Compound  Symmetry  System  Functional  Remark  Result
SrAg2SnSe2S2  C2  -  r2SCAN+rVV10  -  EFG V$_{zz}$ (Sr) -1.75 ×10²¹ V/m²; η$_Q$(Sr) 0.43; magnitude of the Sr quadrupole coupling constant 12.9 MHz; frequency of the uppermost Sr NQR line 2.12 MHz; EFG V$_{zz}$ (Sn) -1.86 ×10²¹ V/m²; η$_Q$(Sn) 0.18
Ba2TiO4  P21/c  interstitial Ti  HSE06  -  (+4/+3) level relative to the valence band maximum 2.26 eV; (+4/+3) level's depth below the conduction band minimum 3.51 eV; (+3/+2) level relative to the valence band maximum 3.62 eV; (+3/+2) level's depth below the conduction band minimum 2.15 eV; (+2/+1) level relative to the valence band maximum 4.38 eV; (+2/+1) level's depth below the conduction band minimum 1.38 eV
monoclinic Ag$_2$ZnSiSSe$_3$  Cm  -2.4% biaxial strain in the (001) plane  GGA-PBEsol  -  average volume per atom 22.4 Å³ per atom
monoclinic manganese gallate (MnGa$_2$O$_4$)  C2/m  (110)-oriented surface, 8.6 Å film  HSE06  not the ground state  surface electron affinity χ 3.49 eV
cubic HfZrFeCo  F$\bar{4}$3m  -  r²SCAN  -  avg. Bader charge (Hf) 1.27 e; avg. Bader charge (Zr) 1.35 e; avg. Bader charge (Fe) -1.32 e; avg. Bader charge (Co) -1.30 e
tetragonal Ga$_{32}$BiAs$_8$P$_{23}$  P$\bar{4}$2m  -  r2SCANh  -  average volume per atom 21.0 Å³ per atom
monoclinic Zr$_2$CuSi$_2$  C2/m  -  r²SCAN  -  average QTAIM atomic volume of Zr 14.9 Å3; average QTAIM atomic volume of Cu 14.3 Å3; average QTAIM atomic volume of Si 18.8 Å3
tetragonal YNi$_2$Zn$_9$  I4$_1$/amd  -  r²SCAN  -  imaginary part of the interband dielectric function at 3 eV 16; imaginary part of the interband dielectric function at 5 eV 6.8
orthorhombic CoBe$_2$B  Pnma  -  r²SCAN  -  ρ$_{calc}$ 4.80 g/cm3; cohesive energy 4.83 eV/atom; electronic DOS g(E$_F$) 0.36 per eV per atom
UAsSe  P4/nmm  -  r²SCAN  -  E$_f$ -1.34 eV/atom
Y2CBr2  R-3m  -  DD-RSH-CAM  -  computed bandgap energy 1.88 eV
Ti(10$\bar{1}$0)/InSe monolayer  -  -  r2SCAN+rVV10  the sheet didn't stay whole  unrelaxed separation energy per unit area 5.010 J m-2; interface distance d 1.316 Å; contact work function 4.003 eV; E$_{vac}$(with sheet) − E$_{vac}$(without sheet) 1.040 eV
Nb3Mn5Al2  I4/m  u: 8.0, double counting: fixed, bands: r2scan, kelvin: 600  r2SCAN+DMFT at 600 K with U = 8 eV and a fixed double counting, paramagnetic  -  gap in the paramagnetic DMFT spectral function 0.0 eV; largest dynamically screened local magnetic moment along a single axis in the paramagnetic phase (DMFT) 1.13 Bohr magnetons; maximum DMFT instantaneous local moment √⟨m_z²⟩ 2.25 Bohr magnetons
rhombohedral ordered Mg$_{0.5}$Cd$_{0.5}$Te  R3m  Pm$_{Cd}$ defect  HSE06  4f levels left out  (+1/0) level relative to the valence band maximum 2.19 eV; (+1/0) level's depth below the conduction band minimum 0.03 eV
orthorhombic CrSi$_2$O$_2$N$_3$  Imm2  -  r2SCAN+rVV10  -  ρ$_{calc}$ 3.19 g/cm3; cohesive energy 5.71 eV/atom
tetragonal ordered Hf$_{0.5}$Ti$_{0.5}$N  P4/mmm  -  r²SCAN  -  vibrational Helmholtz free energy at 50 K 64 meV atom⁻¹; vibrational Helmholtz free energy at 100 K 62 meV atom⁻¹; vibrational Helmholtz free energy at 200 K 53 meV atom⁻¹; vibrational Helmholtz free energy at 298 K 36 meV atom⁻¹; vibrational Helmholtz free energy at 600 K -52 meV atom⁻¹; vibrational Helmholtz free energy at 1000 K -224 meV atom⁻¹
monoclinic La$_4$Cu$_2$Sn$_5$  C2/m  -  r²SCAN  -  average QTAIM atomic volume of La 25.3 Å3; average QTAIM atomic volume of Cu 16.9 Å3; average QTAIM atomic volume of Sn 32.4 Å3
I4/mcm Mo5Si3(110) on P3221 SiO2(01-11)  -  -  r2SCAN+rVV10 with HSE06 band edges  this method failed a lab check: a barrier's change between two metals on one substrate  Schottky barrier to the conduction band 3.73 eV; Schottky barrier to the valence band 4.14 eV
La3Co4Ni2  C2/m  -  r²SCAN  -  modulus of elasticity in shear 29.9 GPa; Young's modulus 80.3 GPa; Poisson's ratio 0.34; ρ$_{calc}$ 7.23 g/cm3; modulus of hydrostatic compression 84.1 GPa; universal elastic anisotropy index 0.24
tetrabasic lead sulfate (Pb$_5$O$_4$(SO$_4$))  -  Tl$_{Pb}$ defect, site 4e at 0.38 0.06 0.62, in the growth that favours it most  r2SCAN with HSE06 band edges  -  formation energy with the Fermi level at midgap 0.17 eV
TiPdGe deposited on BP(110)  -  -  r2SCAN with HSE06 band edges  this method failed its lab check  Schottky barrier to the conduction band 1.08 eV; Schottky barrier to the valence band 0.87 eV
monoclinic SrAg$_2$SnO$_4$  C2/c  -  r²SCAN  -  magnetization M 0.00 μB/atom
ScCrW4  Cm  -  PET-OMAD-S (machine-learned potential)  -  average volume per atom 15.5 Å³ per atom
PdAu4In2  Cmmm  (110) surface, ending in Au over AuIn and, on the other side, ending in AuIn over PdAu  r²SCAN  -  averaged surface energy E$_{surf}$ 0.90 J m-2; average isotropic surface stress (positive = tensile) 1.0 N/m